Computed values

| formula | space group | method | result |
|---|---|---|---|
| Rb₆OSI₂ | No. 225 | r2SCAN+rVV10 | mean Bader basin volume (Rb) 31.8 Å³; mean Bader basin volume (O) 20.9 Å³; mean Bader basin volume (S) 43.9 Å³; mean Bader basin volume (I) 70.0 Å³ |
| Bi₂AgTeS₃ | No. 166 | r2SCAN+rVV10 | mean Bader basin volume (Ag) 21.9 Å³; mean Bader basin volume (Bi) 22.5 Å³; mean Bader basin volume (Te) 40.1 Å³; mean Bader basin volume (S) 27.9 Å³ |
| AlFe₂VB₄ | No. 47 | r2SCAN | mean Bader basin volume (V) 7.6 Å³; mean Bader basin volume (Fe) 11.6 Å³; mean Bader basin volume (Al) 6.1 Å³; mean Bader basin volume (B) 7.9 Å³ |
| Rh₄Ni₃ | No. 71 | r2SCAN | mean Bader basin volume (Ni) 10.5 Å³; mean Bader basin volume (Rh) 14.3 Å³ |
| Ca3In2Ga3 | Cmcm | r2SCAN | mean Bader basin volume (Ca) 15.6 Å³; mean Bader basin volume (In) 30.4 Å³; mean Bader basin volume (Ga) 29.7 Å³ |
| BiReO4 | Cmcm | r2SCAN | mean Bader basin volume (Bi) 19.1 Å³; mean Bader basin volume (Re) 10.3 Å³; mean Bader basin volume (O) 12.6 Å³ |
| Hf3TiC4 | Pm-3m | r2SCAN | mean Bader basin volume (Hf) 10.8 Å³; mean Bader basin volume (Ti) 8.6 Å³; mean Bader basin volume (C) 13.7 Å³ |
| Zn₈Cu₃Ba₃ | No. 71 | r2SCAN | mean Bader basin volume (Ba) 28.8 Å³; mean Bader basin volume (Cu) 19.6 Å³; mean Bader basin volume (Zn) 20.2 Å³ |
| ordered TaTe₁.₅S₀.₅ | No. 2 | r2SCAN+rVV10 | mean Bader basin volume (Ta) 14.9 Å³; mean Bader basin volume (Te) 32.8 Å³; mean Bader basin volume (S) 24.4 Å³ |
| NaCrCO₇S | No. 4 | r2SCAN+U | mean Bader basin volume (Na) 9.9 Å³; mean Bader basin volume (Cr) 8.1 Å³; mean Bader basin volume (C) 3.2 Å³; mean Bader basin volume (S) 3.4 Å³; mean Bader basin volume (O) 15.7 Å³ |
| K3Rh2Cl9 | P63/mmc | r2SCAN+rVV10 | mean Bader basin volume (K) 21.6 Å³; mean Bader basin volume (Rh) 13.1 Å³; mean Bader basin volume (Cl) 28.2 Å³ |
| ZnPtNiMn | No. 119 | r2SCAN | mean Bader basin volume (Mn) 10.3 Å³; mean Bader basin volume (Ni) 12.2 Å³; mean Bader basin volume (Pt) 19.4 Å³; mean Bader basin volume (Zn) 11.0 Å³ |
| YAgTl₂Br₆ | No. 14 | r2SCAN+rVV10 | mean Bader basin volume (Tl) 31.1 Å³; mean Bader basin volume (Ag) 19.8 Å³; mean Bader basin volume (Y) 14.7 Å³; mean Bader basin volume (Br) 36.2 Å³ |
| NpRb₂O₂F₄ | No. 12 | r2SCAN+U | mean Bader basin volume (Rb) 25.1 Å³; mean Bader basin volume (Np) 14.4 Å³; mean Bader basin volume (O) 16.4 Å³; mean Bader basin volume (F) 15.9 Å³ |
| Mg₃Si₆As₈ | No. 212 | r2SCAN | mean Bader basin volume (Mg) 7.3 Å³; mean Bader basin volume (Si) 14.7 Å³; mean Bader basin volume (As) 35.7 Å³ |
| Pd₆Ca₅Si₆ | No. 229 | r2SCAN | mean Bader basin volume (Ca) 13.7 Å³; mean Bader basin volume (Pd) 20.9 Å³; mean Bader basin volume (Si) 22.1 Å³ |
| IrTh₂I₂ | No. 12 | r2SCAN+rVV10 | mean Bader basin volume (Th) 23.6 Å³; mean Bader basin volume (Ir) 30.9 Å³; mean Bader basin volume (I) 45.0 Å³ |
| MgBi₃Ba₄O₁₂ | No. 229 | r2SCAN | mean Bader basin volume (Ba) 23.2 Å³; mean Bader basin volume (Bi) 12.5 Å³; mean Bader basin volume (Mg) 5.0 Å³; mean Bader basin volume (O) 14.3 Å³ |
| CaW2O2(PO4)2 | Fddd | r2SCAN+U | mean Bader basin volume (Ca) 12.5 Å³; mean Bader basin volume (W) 11.7 Å³; mean Bader basin volume (P) 2.8 Å³; mean Bader basin volume (O) 13.8 Å³ |
| AgCaSeF | No. 129 | r2SCAN | mean Bader basin volume (Ag) 18.4 Å³; mean Bader basin volume (Ca) 12.8 Å³; mean Bader basin volume (Se) 29.0 Å³; mean Bader basin volume (F) 13.3 Å³ |
| Sn₂Ga₆In | No. 12 | r2SCAN | mean Bader basin volume (In) 25.7 Å³; mean Bader basin volume (Ga) 21.0 Å³; mean Bader basin volume (Sn) 27.6 Å³ |
| Rb₂B₂P₂O₉ | No. 2 | r2SCAN | mean Bader basin volume (Rb) 25.7 Å³; mean Bader basin volume (B) 1.1 Å³; mean Bader basin volume (P) 2.7 Å³; mean Bader basin volume (O) 15.1 Å³ |
| CsK2In3Cl6 | C2/m | r2SCAN+rVV10 | mean Bader basin volume (Cs) 37.9 Å³; mean Bader basin volume (K) 21.2 Å³; mean Bader basin volume (In) 32.0 Å³; mean Bader basin volume (Cl) 35.4 Å³ |
| C₁₅H₁₃IN₂OS | No. 2 | r2SCAN+rVV10 | mean Bader basin volume (C) 10.3 Å³; mean Bader basin volume (H) 5.9 Å³; mean Bader basin volume (O) 16.8 Å³; mean Bader basin volume (N) 13.4 Å³; mean Bader basin volume (S) 29.7 Å³; mean Bader basin volume (I) 46.7 Å³ |
| PtNiTi₂ | No. 59 | r2SCAN | mean Bader basin volume (Ti) 10.0 Å³; mean Bader basin volume (Ni) 16.9 Å³; mean Bader basin volume (Pt) 22.8 Å³ |
| RuSm₂Ge₂ | No. 12 | r2SCAN | mean Bader basin volume (Sm) 20.2 Å³; mean Bader basin volume (Ru) 21.5 Å³; mean Bader basin volume (Ge) 23.2 Å³ |
| ZnNiYSi₂ | No. 119 | r2SCAN | mean Bader basin volume (Y) 14.8 Å³; mean Bader basin volume (Ni) 14.6 Å³; mean Bader basin volume (Zn) 13.4 Å³; mean Bader basin volume (Si) 17.7 Å³ |
| C₂₄H₃₆N₁₀Ni | No. 2 | r2SCAN+rVV10 | mean Bader basin volume (Ni) 11.2 Å³; mean Bader basin volume (C) 9.4 Å³; mean Bader basin volume (N) 12.5 Å³; mean Bader basin volume (H) 6.4 Å³ |
| Y[B(OH)₄](SO₄)·2H₂O | No. 2 | r2SCAN+rVV10 | mean Bader basin volume (Y) 11.9 Å³; mean Bader basin volume (H) 1.8 Å³; mean Bader basin volume (B) 1.1 Å³; mean Bader basin volume (S) 3.5 Å³; mean Bader basin volume (O) 16.1 Å³ |
| CaLaInAl | F-43m | r2SCAN | mean Bader basin volume (Ca) 15.3 Å³; mean Bader basin volume (La) 26.3 Å³; mean Bader basin volume (In) 37.0 Å³; mean Bader basin volume (Al) 34.7 Å³ |
| Ca₅P₃ | No. 62 | r2SCAN+rVV10 | mean Bader basin volume (Ca) 15.2 Å³; mean Bader basin volume (P) 39.2 Å³ |
| CeAg2ZnF8 | P-1 | r2SCAN | mean Bader basin volume (Ag) 19.0 Å³; mean Bader basin volume (Ce) 14.9 Å³; mean Bader basin volume (Zn) 10.6 Å³; mean Bader basin volume (F) 13.5 Å³ |